DFT results

Formula  Space group  Theory  Result
CsRbGeF4Br2  No. 119  TM  volume of the conventional unit cell 471.4 Å³; number of formula units Z 2; volume per atom 26.19 Å³
Sr2AuSn  No. 123  DFT (r2SCAN)  unit cell volume (4 atoms) 122.4 Å³
KBr3  No. 166  hybrid DFT (HSE06)  conventional cell volume (hexagonal axes, 12 atoms) 578.1 Å³
Hf2IrGa3  No. 166  PET-OMat-S (machine-learned potential)  volume of the unit cell (hexagonal axes) 302.5 Å³; number of atoms in the cell 18
Cu3Mg2O6  C2/m  DFT (r2SCAN)  cell volume 233.4 Å³; number of formula units Z 2
TiTaS4  No. 164  DFT (r2SCAN)  unit cell volume (6 atoms) 121.3 Å³
B2 ZrCo  Pm-3m  rev-vdW-DF2  conventional cell volume (2 atoms) 31.64 Å³
K2MgSnS4  I-4  r2SCAN+rVV10  unit-cell volume 436.5 Å³; number of atoms in the cell 16; volume per atom 27.28 Å³
Li4Cd2Sn  R-3m  DFT (r2SCAN)  volume of the conventional unit cell (hexagonal axes) 388.5 Å³; number of atoms in the cell 21; volume per atom 18.50 Å³
CaLaMg2  Fm-3m  DFT (PBEsol)  volume of the unit cell 481.4 Å³; number of atoms in the cell 16
Zr10MnSb5  No. 97  DFT (r2SCAN)  unit-cell volume (32 atoms) 698.6 Å³; volume per atom 21.83 Å³
Al3P2As  P3m1  GFN1-xTB (tight binding)  conventional cell volume 128.7 Å³; number of formula units Z 1; volume per atom 21.46 Å³